First-principles data

With PBE, we obtain for zinc blende MgSe [F-43m] a conventional cell volume (Z = 4) of 215.1 Å³.
With r2SCAN, we obtain for VCr2B2C [Cmmm] a conventional cell volume of 103.0 Å³, a number of atoms in the cell of 12 and a volume per atom of 8.580 Å³.
Calculations on LaSi [P21/m] with PET-MAD-S 1.6 (machine-learned potential) yield a conventional cell volume (4 atoms) of 102.1 Å³ and a volume per atom of 25.52 Å³.
Calculations on rock salt InN with LAK yield a conventional cell volume of 104.1 Å³ and a number of atoms in the cell of 8.
With HSE06, we obtain for Cu1 O1 Tl1 [P2_1/m] a conventional cell volume of 133.0 Å³ and a number of formula units Z of 2.
With PBEsol, we obtain for ordered Mg0.5Cd0.5Te [P-4m2] a conventional cell volume (4 atoms) of 135.2 Å³ and a volume per atom of 33.79 Å³.
With PBEsol, we obtain for As2 Bi1 Pd2 Sb1 [P2_1] a conventional cell volume of 248.8 Å³, a number of atoms in the cell of 12 and a volume per atom of 20.74 Å³.
Calculations on Ba1 Cu1 O3 Sr1 [C2/m] with r²SCAN+U yield a conventional cell volume of 377.5 Å³ and a number of formula units Z of 4.
With r2SCAN, we obtain for Ag1 Ga1 Se2 [Pmn2_1] a conventional cell volume (8 atoms) of 202.0 Å³ and a volume per atom of 25.25 Å³.
Calculations on Mn2PtGa [Pmmm] with MACE-MPA-0 (machine-learned potential) yield a conventional cell volume of 57.23 Å³ and a number of formula units Z of 1.
With SevenNet-0 (machine-learned potential), we obtain for Ge1 O6 Y2 Zn1 [R-3] a conventional cell volume (hexagonal axes) of 350.6 Å³ and a number of formula units Z of 3.
Calculations on As1 Ga1 S1 Se3 [P1] with PBEsol yield a conventional cell volume (Z = 1) of 151.2 Å³ and a volume per atom of 25.21 Å³.
With PBEsol, we obtain for Fe1 O6 Ru1 Sc2 [C2/m] (remark: doubtful) a conventional cell volume (Z = 2) of 226.2 Å³ and a volume per atom of 11.31 Å³.
With vdW-DF3-opt1, we obtain for Ag2 Ge1 In2 O6 [C2/m] a conventional cell volume (Z = 2) of 318.9 Å³.
Calculations on N2S3O2 [C2/c] with r²SCAN+D3(BJ) yield a conventional cell volume (28 atoms) of 463.7 Å³.
With MS2, we obtain for rock salt HfC [Fm-3m] a conventional cell volume of 98.83 Å³ and a number of formula units Z of 4.
With HSE06, we obtain for Mg1 Pt2 Sc1 Y1 [I-4m2] a conventional cell volume (10 atoms) of 208.3 Å³.
With PBE, we obtain for ScPdSn [P-62c] a conventional cell volume (18 atoms) of 356.0 Å³.
Calculations on Ni2 O3 [R-3c] with r²SCAN+U yield a conventional cell volume (hexagonal axes) of 288.6 Å³ and a number of atoms in the cell of 30.
Calculations on Pb1 S1 Se1 Sn1 [R-3m] with PBEsol yield a conventional cell volume (hexagonal axes, Z = 6) of 623.1 Å³ and a volume per atom of 25.96 Å³.
With PET-OMAD-S (machine-learned potential), we obtain for Ir2 Rh1 Se8 [P-1] a conventional cell volume of 210.2 Å³, a number of formula units Z of 1 and a volume per atom of 19.11 Å³.
Calculations on Al4 Cu4 Mo3 V1 [I4mm] with MACE-MPA-0 (machine-learned potential) yield a conventional cell volume (Z = 2) of 336.8 Å³.
With r2SCAN, we obtain for C1 Hf3 P1 [Cmcm] a conventional cell volume (20 atoms) of 317.6 Å³ and a volume per atom of 15.88 Å³.
With PBEsol, we obtain for Hf1 In1 S2 [R-3m] a conventional cell volume (hexagonal axes, Z = 3) of 279.6 Å³.